First-principles data

DFT-r2SCAN predicts that tetragonal Sc-Pt-Au compound Sc3Pt2Au [P4/mmm, No. 123] has an energy above the hull (EAH) of 7 meV per atom, a cohesive energy (E_coh) of 5.64 eV atom⁻¹, a total DOS at the Fermi energy of 0.57 per eV per atom, an unenhanced Sommerfeld coefficient γ of 8.10 mJ/(mol K²), a theoretical density of 10.94 g/cc and a formation energy with SOC of -1.157 eV atom⁻¹.

DFT-r2SCAN gives monoclinic W-Ni-Pt compound WNi2Pt2 [C2/m, No. 12] an energy above the hull (EAH) of 14 meV per atom, a cohesive energy (E_coh) of 5.94 eV atom⁻¹, a total DOS at the Fermi energy of 0.67 per eV per atom, an unenhanced Sommerfeld coefficient γ of 7.90 mJ/(mol K²), a theoretical density of 17.13 g/cc and a formation energy with SOC of -0.203 eV atom⁻¹.

DFT-r2SCAN gives orthorhombic Lu-Cu-Al compound LuCu4Al [Cmmm, No. 65] an energy above the hull (EAH) of 0.0 meV per atom, a cohesive energy (E_coh) of 4.23 eV atom⁻¹, a total DOS at the Fermi energy of 0.45 per eV per atom, an unenhanced Sommerfeld coefficient γ of 6.36 mJ/(mol K²) and a theoretical density of 8.63 g/cc.

DFT-r2SCAN gives hexagonal Hf-Zn-Bi compound Hf5ZnBi3 [P63/mcm, No. 193] an energy above the hull (EAH) of 13 meV per atom, a cohesive energy (E_coh) of 4.70 eV atom⁻¹, a total DOS at the Fermi energy of 0.39 per eV per atom, an unenhanced Sommerfeld coefficient γ of 8.19 mJ/(mol K²), a theoretical density of 13.61 g/cc and a formation energy with SOC of -0.207 eV atom⁻¹.